DFT results

Compound & Space group & System & Method & Remark & Result \\
\hline
C8H9NO5S & P-1, no. 2 & - & r2SCAN+rVV10 & - & effective mass of holes at 14° to the ac-plane normal 1.9 m₀; hole eff. mass (27° from a) 9.1 m₀; hole band mass in a direction inclined at 15° to [001] 13 m₀ \\
SrSn5Te6 & C2/m, no. 12 & - & PBEsol & - & harmonic average of the effective mass of holes over crystal directions 0.094 m₀; arithmetic mean of the Voigt and Reuss shear moduli 25.30 GPa; Young's modulus (Voigt–Reuss–Hill average) 63.79 GPa; Voigt-Reuss-Hill Poisson ratio ν_VRH 0.261; polycrystalline longitudinal sound velocity 3.543 km/s \\
SrLa2Ag2Al7 & C2/m & - & OFR2 & - & average DOS within approximately ±0.4 eV of the Fermi level 0.435 states/eV per atom \\
ordered Ga0.5Al0.5P & R3m, no. 160 & aluminum self-interstitial, in the growth environment that most promotes this defect & r2SCAN with HSE06 band edges & further charges may be stable & formation energy (charge +3, Fermi level at VBM) 0.38 eV; formation energy (charge +2, Fermi level at VBM) 1.37 eV \\
trigonal Ta2N (0001)/orthorhombic SrSn (010) interface & - & - & r2SCAN+rVV10 & - & work of separation W_sep 1.94 J/m²; closest atomic contact across the interface 2.98 Å; Φ(Ta2N) − Φ(SrSn) 3.03 eV \\
Pd3ZnIn2 & P4/mmm, no. 123 & (101) slab, t_film = 12.0 Å & mTASK & - & average DOS within approximately ±0.2 eV of the Fermi level 0.321 states/eV per atom \\
Nb2AgC & P63/mmc, no. 194 & - & PBEsol & - & formation energy from the elements -0.29 eV atom⁻¹ \\
BaMgAl2Si & Imm2, no. 44 & - & r²SCAN & - & a-axis lattice constant 4.598 Å; cell length b 4.630 Å; unit-cell parameter c 11.13 Å; crystallographic density D_x 3.416 g/cm^3; avg. NN distance r_NN 2.818 Å \\